Computed values

When LiBi(BO3)2 in R-3, #148 is calculated with r2SCAN + SOC, the valence-band spin splitting is 0.00 meV, the α (VB spin splitting) is 0.00 eV Å, the conduction-band spin splitting is 0.00 meV and the spin-splitting coefficient αCB is 0.00 eV Å.
When K2Sc2SnS6 in C2/m is calculated with r2SCAN + SOC, the valence-band spin splitting is 0.00 meV, the α (VB spin splitting) is 0.00 eV Å, the conduction-band spin splitting is 0.00 meV and the spin-splitting coefficient αCB is 0.00 eV Å.
When C6H12N2S4 in C2/m, #12 is calculated with r2SCAN + SOC, the valence-band spin splitting is 0.00 meV, the α (VB spin splitting) is 0.00 eV Å, the conduction-band spin splitting is 0.00 meV and the spin-splitting coefficient αCB is 0.00 eV Å.
We ran r2SCAN + SOC on RbK3(TeO3)2 in P-3, #147 and found that its valence-band spin splitting is 0.00 meV, its α (VB spin splitting) is 0.00 eV Å, its conduction-band spin splitting is 0.00 meV and its spin-splitting coefficient αCB is 0.00 eV Å.
We ran r2SCAN + SOC on MgScInSe3 in Cmcm, #63 and found that its valence-band spin splitting is 0.00 meV, its α (VB spin splitting) is 0.00 eV Å, its conduction-band spin splitting is 0.00 meV and its spin-splitting coefficient αCB is 0.00 eV Å.
We ran r2SCAN + SOC on LiNb3O8 in C2/c, #15 and found that its valence-band spin splitting is 0.00 meV, its α (VB spin splitting) is 0.00 eV Å, its conduction-band spin splitting is 0.00 meV and its spin-splitting coefficient αCB is 0.00 eV Å.
We ran r2SCAN + SOC on Fr3Sn2Br7 in I4/mmm, #139 and found that its valence-band spin splitting is 0.00 meV, its α (VB spin splitting) is 0.00 eV Å, its conduction-band spin splitting is 0.00 meV and its spin-splitting coefficient αCB is 0.00 eV Å.
When CuScSnSe3 in P2_1/m, #11 is calculated with r2SCAN + SOC, the valence-band spin splitting is 0.00 meV, the α (VB spin splitting) is 0.00 eV Å, the conduction-band spin splitting is 0.00 meV and the spin-splitting coefficient αCB is 0.00 eV Å.